Calculated properties

SrGa2S4 (space group I422, no. 97) was studied in PET-OMat-S (machine-learned potential), where its unit cell volume equals 340.5 Å³ and its number of formula units Z equals 2.